Crystal & Symmetry & Case & Method & Remark & Result \\
\hline
RbTlS & Pnma & - & r2SCAN+rVV10 & - & sulfur 3p band centre (filled states only, valence band top at zero) -1.58 eV \\
Bi$_{2}$Se$_{2}$S & R$\bar{3}$m & n-type carriers & r2SCAN + SOC & The undoped crystal's own electrons and holes change the coefficient by 10 μV/K or more up to 10¹⁸ per cm³ at 300 K, up to 10¹⁹ at 600 K and up to 10¹⁹ at 900 K, and the second set's often at heavier doping and lower temperature too. Those values hang on the gap, and on giving electrons and holes the same relaxation time. r2SCAN usually makes a gap too narrow. HSE06 gives these bands a gap of 0.13 eV & Seebeck coefficient S at T = 900 K and doping concentration 1e+19 cm⁻³ -94 uV/K; Seebeck coefficient S at T = 900 K and doping concentration 1e+20 cm⁻³ -118 uV/K \\